{"formula": "InHgBi2Sb2", "sg": "Pm", "xc": "HSE12", "unit-cell volume (6 atoms) [Å³]": 183.9}
{"formula": "RbLi6Se3", "sg": "R-3m", "xc": "r²SCAN", "cell volume V (hexagonal axes) [Å³]": 1421, "number of atoms in the cell": 60}
{"formula": "Ba2Mg2Bi2Sb", "sg": "C2/m", "xc": "r2SCAN+rVV10", "volume of the unit cell (Z = 2) [Å³]": 495.2}
{"formula": "Au3Zn2Al", "sg": "Cmmm", "xc": "GGA-PBEsol", "unit cell volume [Å³]": 185.9, "number of formula units Z": 2}
{"formula": "CoNi14Al", "sg": "Amm2", "xc": "r²SCAN", "unit-cell volume (32 atoms) [Å³]": 341.1}
{"formula": "V3S4Se2", "sg": "P3m1", "xc": "r2SCAN+D3(BJ)", "volume of the conventional unit cell (Z = 1) [Å³]": 170.0}
{"formula": "stannite Cu2HgSiTe4", "sg": "I-42m", "xc": "r²SCAN", "cell volume V [Å³]": 448.2, "number of formula units Z": 2}
{"formula": "Y2InGa2N5", "sg": "I4mm", "xc": "MACE-MPA-0 (machine-learned potential)", "unit cell volume [Å³]": 257.1, "number of formula units Z": 2}
{"formula": "Ta12Os4PdSe2", "sg": "I4/mmm", "xc": "r2SCAN+rVV10", "volume of the conventional unit cell [Å³]": 655.9, "number of atoms in the cell": 38}
{"formula": "Sn5Ge3Pb2", "sg": "Cm", "xc": "PET-MAD-S 1.6 (machine-learned potential)", "volume of the unit cell [Å³]": 655.1, "number of atoms in the cell": 20}
{"formula": "Nb3Mo2Co", "sg": "Cmmm", "xc": "r²SCAN", "cell volume V [Å³]": 385.7, "number of formula units Z": 4}
{"formula": "NaTlO", "sg": "P3m1", "xc": "r²SCAN", "unit cell volume (Z = 1) [Å³]": 55.83}
{"formula": "MnFeIn2", "sg": "Fm-3m", "xc": "r²SCAN", "cell volume V [Å³]": 275.5, "number of formula units Z": 4}
{"formula": "Zr4Ni2N", "sg": "Fd-3m", "xc": "r²SCAN", "cell volume V (Z = 16) [Å³]": 1809}
{"formula": "BeCdHgS3", "sg": "P3m1", "xc": "r²SCAN", "unit cell volume (Z = 1) [Å³]": 130.6}
{"formula": "Y6CAs2S3", "sg": "C2/m", "xc": "SG4", "unit cell volume [Å³]": 501.3, "number of formula units Z": 2}
{"formula": "CuGa2PS2", "sg": "I-4m2", "xc": "HSE", "volume of the conventional unit cell [Å³]": 233.5, "number of formula units Z": 2}
{"formula": "CaNb2O4", "sg": "Pbcm", "xc": "r²SCAN", "unit cell volume [Å³]": 352.2, "number of atoms in the cell": 28}
{"formula": "cubic tantalum carbide", "xc": "PET-OMat-S (machine-learned potential)", "unit cell volume [Å³]": 89.78, "number of formula units Z": 4}
{"formula": "wurtzstannite silver zinc tin sulfide", "xc": "PET-MAD-S 1.6 (machine-learned potential)", "unit cell volume [Å³]": 368.3, "number of atoms in the cell": 16}
{"formula": "Ba2O(OH)2", "sg": "C2/m", "xc": "r²SCAN", "unit cell volume (Z = 2) [Å³]": 214.6}
{"formula": "C4Cl3CoO4Ge", "sg": "R3", "xc": "HSE06+D3", "cell volume V (hexagonal axes, 39 atoms) [Å³]": 794.7, "volume per atom [Å³]": 20.38}
{"formula": "TcTeS", "sg": "F-43m", "xc": "r2SCAN+rVV10", "unit cell volume [Å³]": 1023, "number of formula units Z": 16}
{"formula": "half-Heusler TiPtGe", "sg": "F-43m", "xc": "r²SCAN", "unit-cell volume (Z = 4) [Å³]": 210.6}
{"formula": "ZrGeSb", "sg": "P4/nmm", "xc": "r²SCAN", "volume of the unit cell (6 atoms) [Å³]": 127.1, "volume per atom [Å³]": 21.18}
{"formula": "CaZn3Mn4O12", "sg": "Im-3", "xc": "GGA-PBE", "conventional cell volume [Å³]": 390.4, "number of formula units Z": 2}
{"formula": "MgCaSe2", "sg": "R3m", "xc": "GAM", "volume of the unit cell (hexagonal axes) [Å³]": 384.3, "number of formula units Z": 3, "volume per atom [Å³]": 32.02}
{"formula": "KNaLi2S2", "sg": "P4mm", "xc": "r²SCAN", "volume of the unit cell [Å³]": 118.5, "number of atoms in the cell": 6}
{"formula": "Ni3CoO4", "sg": "I4/mmm", "xc": "r2SCAN+U", "unit-cell volume [Å³]": 148.5, "number of formula units Z": 2}
{"formula": "CaCu2Al", "sg": "R-3m", "xc": "PBEsol+D3(BJ)", "volume of the conventional unit cell (hexagonal axes, 12 atoms) [Å³]": 214.5}
{"formula": "BiInTe2", "sg": "R3m", "xc": "r2SCAN+rVV10", "unit cell volume (hexagonal axes, 12 atoms) [Å³]": 410.2}
{"formula": "LaYAl2O6", "sg": "P4/mmm", "xc": "WC", "cell volume (10 atoms) [Å³]": 104.0, "volume per atom [Å³]": 10.40}